* half-Heusler TiIrSb (F-43m): DFT-r2SCAN volume of the unit cell 231.2 Å³, number of atoms in the cell 12
* orthorhombic MnO₆PdPt₂ (No. 65): DFT-HSE06 (remark: not the ground state) unit cell volume (20 atoms) 224.4 Å³
* AlB₂Mn₂ MAB phase: DFT-PBEsol unit-cell volume (10 atoms) 88.70 Å³
* rhombohedral AlNb₃PtTa₃ (No. 146): PW91 unit cell volume (hexagonal axes, Z = 3) 420.8 Å³
* Cd2Ni3Si (R-3m): DFT-HSE06 volume of the unit cell (hexagonal axes, 18 atoms) 245.4 Å³
* simple cubic Bi (No. 221): r2SCAN+D3(BJ) cell volume (1 atom) 33.70 Å³
* orthorhombic Cu₂GeHgS₂Se₂ (No. 42): PET-OMAD-S (machine-learned potential) unit cell volume (Z = 4) 672.6 Å³, volume per atom 21.02 Å³
* B2 RuTa (No. 221): PW91 unit cell volume 32.08 Å³, number of formula units Z 1
* HfP2S6 (R3): r2SCAN+rVV10 volume of the conventional unit cell (hexagonal axes) 627.8 Å³, number of formula units Z 3
* Nb3Zn (Pm-3n): DFT-r2SCAN conventional cell volume 136.6 Å³, number of formula units Z 2
* monoclinic Ga₂Ge₂Y₃ (No. 12): DFT-HSE06 cell volume (14 atoms) 310.1 Å³, volume per atom 22.15 Å³
* monoclinic ordered TaTe₄I₀.₅Cl₀.₅ (No. 5): r2SCAN+D3(BJ) volume of the conventional unit cell (24 atoms) 744.9 Å³
* rhombohedral Ag₂AlPdY₄ (No. 166): DFT-r2SCAN unit-cell volume (hexagonal axes) 556.8 Å³, number of formula units Z 3, volume per atom 23.20 Å³
* skutterudite As₃Co (No. 204): rev-vdW-DF2 cell volume V (32 atoms) 558.1 Å³, volume per atom 17.44 Å³
* cubic CsF₃Ta (No. 221): DFT-PBEsol cell volume (5 atoms) 80.78 Å³
* WAl5 (P6322): DFT-PBE unit cell volume (12 atoms) 185.5 Å³, volume per atom 15.46 Å³
* WMoS4 (P-3m1): optB86b-vdW unit cell volume 215.1 Å³, number of formula units Z 2, volume per atom 17.93 Å³
* tetragonal BaO₆SrZr₂ (No. 123): MACE-MPA-0 (machine-learned potential) unit cell volume 150.9 Å³, number of formula units Z 1, volume per atom 15.09 Å³
* VPd2Au (Pmmm): DFT-r2SCAN unit-cell volume 61.24 Å³, number of atoms in the cell 4
* MgZn2WO6 (R3): PET-OMat-S (machine-learned potential) unit cell volume (hexagonal axes) 334.9 Å³, number of atoms in the cell 30
* Ge5SiN8 (Pm): DFT-PBE volume of the conventional unit cell 176.1 Å³, number of formula units Z 1
* tetragonal Ag₃F₄LiPb₄Te₄ (No. 121): DFT-PBEsol volume of the conventional unit cell 692.3 Å³, number of atoms in the cell 32, volume per atom 21.64 Å³
* C8H18N2Te4 (C2/m): rVV10 unit cell volume 859.4 Å³, number of atoms in the cell 64
* tetragonal Al₂CaCu₂ (No. 139): SevenNet-0 (machine-learned potential) cell volume 357.8 Å³, number of atoms in the cell 20